Calculated properties

[r2SCAN+rVV10 with HSE06 band edges] HgZn2Se3 [Cc, monoclinic], lithium substituting for zinc (Li_Zn), 4a site at x = 0.0, y = 0.25, z = 0.51, growth conditions giving the lowest defect formation energy: defect formation energy with E_F halfway between the VBM and CBM = 0.17 eV
[DFT-PBEsol] Ag2CdSiSe4 [I-42m, tetragonal], +0.5% uniaxial strain parallel to [001]: minimum optical phonon frequency ω_min at the Γ point (imaginary modes negative) = 26.91 cm-1
[DFT-PBEsol] VPbO2 [R-3m, rhombohedral], uudd state: theoretical VBM–CBM gap = 0.00 eV
[r2SCAN+U+rVV10] Al2TiBr8 [C2/c]: hole effective mass along the b axis = 10 m_e
[DFT-r2SCAN] Zr2GeTe [R3m, rhombohedral]: bulk modulus = 102 GPa
[DFT-r2SCAN] Rh2In2Ga [Immm]: average QTAIM atomic volume of Rh = 19.1 Å³, average QTAIM atomic volume of In = 18.0 Å³, average QTAIM atomic volume of Ga = 13.6 Å³
[DFT-PBEsol] InBiSe2 [R-3m, rhombohedral]: bulk modulus = 43 GPa
[DFT-HSE06] Ca3SeS2 [P-3m1, trigonal], (10-11) slab, terminated by a half layer of Ca over S, Ca and Se, from the bulk band edges: surface electron affinity = 1.75 eV